First-principles data

cristobalite-like boron phosphate, at a pressure of 3 GPa; DFT-PBEsol; wavenumber of the lowest-lying optical phonon at the Brillouin zone centre (negative if imaginary) 241.4 cm-1; Tr(κL)/3 at 300 K 55.18 W/(m·K); κ_lat ⊥ c at 300 K 56.80 W/(m·K); directionally averaged lattice thermal conductivity at 300 K without isotope scattering 55.46 W/(m·K)
L11 PtCu in R-3m, No. 166, +4.5% strain applied along the [0001] axis; DFT-PBEsol; wavenumber of the lowest-lying optical phonon at the Brillouin zone centre (negative if imaginary) 95.93 cm-1; ab-plane electron-phonon resistivity at 300 K 3.307 micro-ohm cm; phonon-limited resistivity along the c axis at 300 K 4.614 micro-ohm cm; electron-phonon coupling strength λ 0.168; electron mean free path λ (300 K) 23.35 nm